Calculated properties

Compound  Space group  Method  Result
orthorhombic Mg3ZnO4  No. 47  PET-OMAD-S (machine-learned potential)  volume of the unit cell 75.72 Å³; number of formula units Z 1
hexagonal Ho6HfTa5N12  No. 189  DFT-r2SCAN  conventional cell volume (24 atoms) 289.0 Å³
tetragonal LiSr2RhH4  No. 139  DFT-r2SCAN  unit-cell volume (Z = 2) 225.1 Å³
monoclinic BiTaO4  No. 15  r2SCAN+rVV10  cell volume V 312.7 Å³; number of formula units Z 4